DFT results

With r2SCAN, we obtain for Zr₄Ag [I4/mmm, No. 139] a lattice-mismatch strain for the best symmetry-conserving match to a diamond(001) substrate of 11.1 %, a MCIA on diamond(001) (strain ≤ 2%) of 51 Å², an ε_misfit for the best simple lattice match to diamond(001) without symmetry breaking of 11.1 % and a misfit strain for the best simple match to diamond(001) of 11.1 %.